Computed values

Sr3P6O6N8 (#147) / DFT (r2SCAN) / constant-volume heat capacity (Cv, 50 K) 55 J/(mol K) / constant-volume heat capacity (Cv, 100 K) 138 J/(mol K) / constant-volume heat capacity (Cv, 200 K) 267 J/(mol K) / constant-volume heat capacity (Cv, 298 K) 352 J/(mol K) / constant-volume heat capacity (Cv, 600 K) 483 J/(mol K) / constant-volume heat capacity (Cv, 1000 K) 536 J/(mol K)
KNaSe (Pnma) / r2SCAN+rVV10 / constant-volume heat capacity (Cv, 50 K) 30.6 J/(mol K) / constant-volume heat capacity (Cv, 100 K) 56.4 J/(mol K) / constant-volume heat capacity (Cv, 200 K) 69.3 J/(mol K) / constant-volume heat capacity (Cv, 298 K) 72.3 J/(mol K) / constant-volume heat capacity (Cv, 600 K) 74.1 J/(mol K) / constant-volume heat capacity (Cv, 1000 K) 74.7 J/(mol K)